{"compound": "In4NSb3", "space_group": "P3m1, #156", "method": "HSE06 hybrid DFT", "density of states within about 0.2 eV of the Fermi level [states/eV per atom]": 0.122}
{"compound": "zinc blende manganese(II) telluride", "system": "under biaxial strain of -0.75% in the (111) plane", "method": "PBEsol+SOC", "density of states within about 0.2 eV of the Fermi level [states/eV per atom]": 0.629, "largest spin moment on one atom [μB]": 4.240, "largest orbital moment on one atom, in size [μB]": 0.032, "experiment": "unstrained MnTe (NiAs type, P63/mmc): ordered moment 5 μB (for Mn)"}
{"compound": "Sr2Cu2Al", "space_group": "Immm, #71", "system": "fixed Sr2Zn2Al cell", "method": "HSE12s", "density of states within about 0.2 eV of the Fermi level [states/eV per atom]": 0.506}
{"compound": "NbRh2Al", "space_group": "P4/mmm, #123", "system": "fixed MoRh2Al cell", "method": "DFT (PBEsol)", "density of states within about 0.2 eV of the Fermi level [states/eV per atom]": 0.520, "mean Fermi velocity [10⁵ m/s]": 5.952, "Drude plasma energy (mean over directions) [eV]": 6.577, "Drude plasma energy (in the basal plane) [eV]": 6.462, "Drude plasma energy (along c) [eV]": 6.801, "resistivity times mean free path, ρλ (mean over directions) [10⁻¹⁶ Ω m²]": 7.989}
{"compound": "MgCuSb", "space_group": "P63mc, #186", "method": "HSE06 hybrid DFT", "density of states within about 0.2 eV of the Fermi level [states/eV per atom]": 0.065}
{"compound": "TaMoAu2", "space_group": "Cmmm, #65", "method": "optB88-vdW", "density of states within about 0.2 eV of the Fermi level [states/eV per atom]": 0.880, "mean Fermi velocity [10⁵ m/s]": 4.199}
{"compound": "Ta2Li", "space_group": "P21/m, #11", "system": "20 GPa", "method": "r2SCAN meta-GGA", "density of states within about 0.2 eV of the Fermi level [states/eV per atom]": 0.751}
{"compound": "Ta2Al3", "space_group": "C2/m, #12", "method": "HISS", "density of states within about 0.2 eV of the Fermi level [states/eV per atom]": 0.271}
{"compound": "Mn2CoZn", "space_group": "P4mm, #99", "system": "(100) plane strained biaxially by +1.5%, remaining dimensions unchanged", "method": "mBEEF", "density of states within about 0.2 eV of the Fermi level [states/eV per atom]": 0.710, "mean Fermi velocity [10⁵ m/s]": 2.888, "spin polarisation near the Fermi level [%]": -49.99, "largest spin moment on one atom [μB]": 4.027}
{"compound": "Y3NiZn2Al3", "space_group": "P-62m, #189", "system": "under uniaxial strain of -1% in the [0001] direction", "method": "LAK", "density of states within about 0.2 eV of the Fermi level [states/eV per atom]": 0.548}
{"compound": "Sc5Si2Te2(1 1 0) surface", "space_group": "Cmce, #64", "system": "12.9 Å slab", "method": "HSE12", "density of states within about 0.2 eV of the Fermi level [states/eV per atom]": 0.556}
{"compound": "Mg4Rh5Zn", "space_group": "P4/mmm, #123", "method": "DFT (PBEsol)", "density of states within about 0.2 eV of the Fermi level [states/eV per atom]": 0.701, "shear modulus (Hill average) [GPa]": 67.34, "Young's modulus (Hill average) [GPa]": 173.6, "elastic constant C11 [GPa]": 199.7, "elastic constant C12 [GPa]": 110.0, "elastic constant C13 [GPa]": 105.8}